Simulation summary

Tl2SnI4 (Cmmm); r2SCAN+rVV10; avg. Bader charge (Tl): 0.59 e; avg. Bader charge (Sn): 0.99 e; avg. Bader charge (I): -0.54 e
BiPtAlO₆ (P3̄1c); DFT (r2SCAN); average phonon wavenumber: 394 1/cm; Debye temperature θD from the average phonon frequency: 756 K; widest gap in the phonon density of states: 69 1/cm; vibrational energy at 0 K: 73.3 meV atom⁻¹; specific isochoric heat capacity cv at T = 298 K: 0.310 J g⁻¹ K⁻¹
Rb2ZnPd2O6 (C2/m); DFT (r2SCAN); hull distance: 0.0 meV atom⁻¹; cohesive energy: 3.66 eV/atom; theoretical density: 5.69 g cm⁻³
Th₈Zn₅Ga₃Si₁₀ (P3m1); DFT (r2SCAN); formation energy: -0.59 eV/atom
CoMn₃N₄ (C2/m); DFT (r2SCAN); shear modulus μ: 132 GPa; Young's modulus (Y): 335 GPa
GaPuO₄(OH)₂ (P1̄); r2SCAN shifted to the HSE06 gap; threshold energy for direct absorption of 1 per micrometer: 3.07 eV; calculated optical absorption onset relative to Eg: 0.21 eV; threshold energy for direct absorption of 10 per micrometer: 3.49 eV; direct absorption coefficient at 589 nm: 0.00 per μm; ideal PCE at 0.5 μm absorber thickness (direct transitions only): 4.0 %
Al3VO6 (R-3); r2SCAN+U; formation energy: -3.14 eV/atom
Ag2Au2Sn (P4/mbm); DFT (r2SCAN); reflectance at 450 nm: 70 %; reflectance at 550 nm: 75 %; reflectance at 633 nm: 79 %; reflectance at 650 nm: 80 %